[GGA-PBE] Co9P [P4/m]: density = 8.65 g/cm³, energy above the lowest-energy combination of other phases = 134 meV per atom, crystal binding energy relative to isolated atoms = 4.91 eV per atom, DOS(EF) = 1.27 per eV per atom
[r2SCAN+rVV10] AlSbO3 [Pcca]: density = 5.18 g/cm³, energy above the lowest-energy combination of other phases = 89 meV per atom, crystal binding energy relative to isolated atoms = 5.34 eV per atom
[GGA-PBE] MnGeTe3 [R-3]: density = 5.80 g/cm³, energy above the lowest-energy combination of other phases = 54 meV per atom, crystal binding energy relative to isolated atoms = 3.08 eV per atom, DOS(EF) = 0.54 per eV per atom
[HSEsol] CaBa3As3 [R3c], nonmagnetic calculation: density = 5.05 g/cm³